Calculated properties

MgAg2SnSe4 (I-4) / DFT (PBEsol) / cell volume V 427.2 Å³ / number of atoms in the cell 16